HSE06 + SOC predicts that n-type carriers in Na3In(PO4)2 (space group C2/m) has a Seebeck coefficient at 900 K and a carrier concentration of 1e+18 cm⁻³ of -554 μV K⁻¹, a Seebeck coefficient at 900 K and a carrier concentration of 1e+19 cm⁻³ of -357 μV K⁻¹ and a Seebeck coefficient at 900 K and a carrier concentration of 1e+20 cm⁻³ of -172 μV K⁻¹.
r2SCAN + SOC predicts that n-type carriers in KHgSb (space group P6_3/mmc) (remark: The undoped crystal's own electrons and holes change the coefficient by 10 μV/K or more up to 10¹⁸ per cm³ at 300 K, up to 10¹⁹ at 600 K and up to 10¹⁹ at 900 K, and the second set's often at heavier doping and lower temperature too. Those values hang on the gap, and on giving electrons and holes the same relaxation time. r2SCAN usually makes a gap too narrow. HSE06 gives these bands a gap of 0.29 eV) has a Seebeck coefficient at 900 K and a carrier concentration of 1e+18 cm⁻³ of -105 μV K⁻¹, a Seebeck coefficient at 900 K and a carrier concentration of 1e+19 cm⁻³ of -128 μV K⁻¹ and a Seebeck coefficient at 900 K and a carrier concentration of 1e+20 cm⁻³ of -115 μV K⁻¹.
HSE06 + SOC gives n-type carriers in γ-Sr2GeSe4 a Seebeck coefficient at 900 K and a carrier concentration of 1e+18 cm⁻³ of -536 μV K⁻¹, a Seebeck coefficient at 900 K and a carrier concentration of 1e+19 cm⁻³ of -339 μV K⁻¹, a Seebeck coefficient at 900 K and a carrier concentration of 1e+20 cm⁻³ of -158 μV K⁻¹ and a Seebeck coefficient at 900 K and a carrier concentration of 1e+21 cm⁻³ of -40 μV K⁻¹.
r2SCAN + SOC predicts that p-type carriers in ordered AlAs0.5P0.5 (space group P-4m2) has a Seebeck coefficient at 900 K and a carrier concentration of 1e+18 cm⁻³ of 714 μV K⁻¹, a Seebeck coefficient at 900 K and a carrier concentration of 1e+19 cm⁻³ of 516 μV K⁻¹, a Seebeck coefficient at 900 K and a carrier concentration of 1e+20 cm⁻³ of 322 μV K⁻¹ and a Seebeck coefficient at 900 K and a carrier concentration of 1e+21 cm⁻³ of 151 μV K⁻¹.
HSE predicts that electrons in ErPtSb (space group F-43m) has a Seebeck coefficient at 900 K and a carrier concentration of 1e+18 cm⁻³ of -184 μV K⁻¹, a Seebeck coefficient at 900 K and a carrier concentration of 1e+19 cm⁻³ of -473 μV K⁻¹, a Seebeck coefficient at 900 K and a carrier concentration of 1e+20 cm⁻³ of -313 μV K⁻¹ and a Seebeck coefficient at 900 K and a carrier concentration of 1e+21 cm⁻³ of -152 μV K⁻¹.
r2SCAN + SOC gives n-type carriers in AlSiSe (space group R-3m) a Seebeck coefficient at 900 K and a carrier concentration of 1e+18 cm⁻³ of -680 μV K⁻¹, a Seebeck coefficient at 900 K and a carrier concentration of 1e+19 cm⁻³ of -482 μV K⁻¹, a Seebeck coefficient at 900 K and a carrier concentration of 1e+20 cm⁻³ of -287 μV K⁻¹ and a Seebeck coefficient at 900 K and a carrier concentration of 1e+21 cm⁻³ of -115 μV K⁻¹.
r2SCAN + SOC predicts that p-type carriers in post-perovskite magnesium metagermanate has a Seebeck coefficient at 900 K and a carrier concentration of 1e+18 cm⁻³ of 880 μV K⁻¹, a Seebeck coefficient at 900 K and a carrier concentration of 1e+19 cm⁻³ of 682 μV K⁻¹, a Seebeck coefficient at 900 K and a carrier concentration of 1e+20 cm⁻³ of 484 μV K⁻¹ and a Seebeck coefficient at 900 K and a carrier concentration of 1e+21 cm⁻³ of 289 μV K⁻¹.
r2SCAN + SOC gives p-type carriers in Mg2ZrO4 (space group C2/m) a Seebeck coefficient at 900 K and a carrier concentration of 1e+18 cm⁻³ of 813 μV K⁻¹, a Seebeck coefficient at 900 K and a carrier concentration of 1e+19 cm⁻³ of 615 μV K⁻¹, a Seebeck coefficient at 900 K and a carrier concentration of 1e+20 cm⁻³ of 419 μV K⁻¹ and a Seebeck coefficient at 900 K and a carrier concentration of 1e+21 cm⁻³ of 239 μV K⁻¹.
HSE06 + SOC predicts that n-type carriers in cesium tetrachloroaurate (space group C2/c) has a Seebeck coefficient at 900 K and a carrier concentration of 1e+18 cm⁻³ of -759 μV K⁻¹, a Seebeck coefficient at 900 K and a carrier concentration of 1e+19 cm⁻³ of -561 μV K⁻¹, a Seebeck coefficient at 900 K and a carrier concentration of 1e+20 cm⁻³ of -362 μV K⁻¹ and a Seebeck coefficient at 900 K and a carrier concentration of 1e+21 cm⁻³ of -160 μV K⁻¹.
r2SCAN + SOC predicts that n-type carriers in β-potassium carbonate (space group C2/c) has a Seebeck coefficient at 900 K and a carrier concentration of 1e+18 cm⁻³ of -570 μV K⁻¹, a Seebeck coefficient at 900 K and a carrier concentration of 1e+19 cm⁻³ of -373 μV K⁻¹ and a Seebeck coefficient at 900 K and a carrier concentration of 1e+20 cm⁻³ of -186 μV K⁻¹.
r2SCAN + SOC predicts that n-type carriers in strontium pyrotantalate (space group Cmcm) has a Seebeck coefficient at 900 K and a carrier concentration of 1e+18 cm⁻³ of -651 μV K⁻¹, a Seebeck coefficient at 900 K and a carrier concentration of 1e+19 cm⁻³ of -453 μV K⁻¹, a Seebeck coefficient at 900 K and a carrier concentration of 1e+20 cm⁻³ of -261 μV K⁻¹ and a Seebeck coefficient at 900 K and a carrier concentration of 1e+21 cm⁻³ of -117 μV K⁻¹.
HSE06 + SOC predicts that p-type carriers in Ba5B4O10F2 (space group C2/c) (remark: The holes are so heavy that they may hop rather than move in bands, which the calculation assumes) has a Seebeck coefficient at 900 K and a carrier concentration of 1e+18 cm⁻³ of 773 μV K⁻¹, a Seebeck coefficient at 900 K and a carrier concentration of 1e+19 cm⁻³ of 575 μV K⁻¹, a Seebeck coefficient at 900 K and a carrier concentration of 1e+20 cm⁻³ of 376 μV K⁻¹ and a Seebeck coefficient at 900 K and a carrier concentration of 1e+21 cm⁻³ of 179 μV K⁻¹.
r2SCAN + SOC gives n-type carriers in BaTiGe2O7 (space group C2) (remark: The electrons are so heavy that they may hop rather than move in bands, which the calculation assumes) a Seebeck coefficient at 900 K and a carrier concentration of 1e+18 cm⁻³ of -814 μV K⁻¹, a Seebeck coefficient at 900 K and a carrier concentration of 1e+19 cm⁻³ of -615 μV K⁻¹, a Seebeck coefficient at 900 K and a carrier concentration of 1e+20 cm⁻³ of -416 μV K⁻¹ and a Seebeck coefficient at 900 K and a carrier concentration of 1e+21 cm⁻³ of -213 μV K⁻¹.
r2SCAN + SOC gives p-type carriers in BaAu2O4 (space group I4_1/a) (remark: The holes are so heavy that they may hop rather than move in bands, which the calculation assumes) a Seebeck coefficient at 900 K and a carrier concentration of 1e+18 cm⁻³ of 864 μV K⁻¹, a Seebeck coefficient at 900 K and a carrier concentration of 1e+19 cm⁻³ of 667 μV K⁻¹, a Seebeck coefficient at 900 K and a carrier concentration of 1e+20 cm⁻³ of 469 μV K⁻¹ and a Seebeck coefficient at 900 K and a carrier concentration of 1e+21 cm⁻³ of 272 μV K⁻¹.
r2SCAN + SOC gives n-type carriers in Y2Si3O3N4 melilite a Seebeck coefficient at 900 K and a carrier concentration of 1e+18 cm⁻³ of -600 μV K⁻¹, a Seebeck coefficient at 900 K and a carrier concentration of 1e+19 cm⁻³ of -402 μV K⁻¹, a Seebeck coefficient at 900 K and a carrier concentration of 1e+20 cm⁻³ of -214 μV K⁻¹ and a Seebeck coefficient at 900 K and a carrier concentration of 1e+21 cm⁻³ of -82 μV K⁻¹.
r2SCAN + SOC predicts that n-type carriers in Bi3O2Se3 (space group I4/mmm) (remark: The undoped crystal's own electrons and holes change the coefficient by 10 μV/K or more up to 10¹⁸ per cm³ at 300 K, up to 10¹⁹ at 600 K and up to 10²⁰ at 900 K, and the second set's often at heavier doping and lower temperature too. Those values hang on the gap, and on giving electrons and holes the same relaxation time. r2SCAN usually makes a gap too narrow) has a Seebeck coefficient at 900 K and a carrier concentration of 1e+18 cm⁻³ of -107 μV K⁻¹, a Seebeck coefficient at 900 K and a carrier concentration of 1e+19 cm⁻³ of -112 μV K⁻¹, a Seebeck coefficient at 900 K and a carrier concentration of 1e+20 cm⁻³ of -117 μV K⁻¹ and a Seebeck coefficient at 900 K and a carrier concentration of 1e+21 cm⁻³ of -82 μV K⁻¹.